At the WC level, Heusler HfPd2Sn (space group Fm-3m) shows a volume of the unit cell of 278.8 Å³ and a number of atoms in the cell of 16.